DFT results

BClH5N [Cmc21]
functional: r2SCAN+rVV10
unit cell volume (32 atoms): 311.7 Å³
volume per atom: 9.740 Å³

BSb [P63mc]
functional: PET-OMat-S (machine-learned potential)
volume of the conventional unit cell (4 atoms): 73.40 Å³
volume per atom: 18.35 Å³

GeHfO8SiSn [I-4m2]
functional: MACE-MPA-0 (machine-learned potential)
conventional cell volume (24 atoms): 274.1 Å³

MgSnN2 [R3m]
functional: LDA
cell volume (hexagonal axes): 164.0 Å³
number of formula units Z: 3

tetragonal AgGaS2
functional: HSE06
unit cell volume (16 atoms): 348.3 Å³

Br2H4O2Zn [C2/m]
functional: PBEsol
conventional cell volume (Z = 2): 249.7 Å³

Si-XII
functional: PBE
cell volume (hexagonal axes, 24 atoms): 437.0 Å³

InZr2 [C2/m]
functional: PET-MAD-S 1.6 (machine-learned potential)
unit cell volume: 273.8 Å³
number of formula units Z: 4

AuHfMgZn [F-43m]
functional: MS2
volume of the unit cell: 279.5 Å³
number of formula units Z: 4
volume per atom: 17.47 Å³

LiPt2Cu [P-6m2]
functional: r2SCAN
volume of the conventional unit cell: 54.68 Å³
number of formula units Z: 1

BiCa2Rb2Sb [P4mm]
functional: LDA
unit cell volume: 231.3 Å³
number of formula units Z: 1

Cs4Ge2O7Zn [P-1]
functional: r2SCAN
unit-cell volume: 311.6 Å³
number of atoms in the cell: 14

ClO4Sb2Y [P4/mmm]
functional: r2SCAN
conventional cell volume (Z = 1): 124.6 Å³

Eu3In2P4 [Pnnm]
functional: BEEF-vdW
unit cell volume (18 atoms): 469.8 Å³
volume per atom: 26.10 Å³

MgNa2SiTe4 [Pc]
functional: HSE06
unit cell volume: 570.9 Å³
number of formula units Z: 2

MnNi2Sb2Sc [I-42d]
functional: r2SCAN
unit cell volume (24 atoms): 433.9 Å³
volume per atom: 18.08 Å³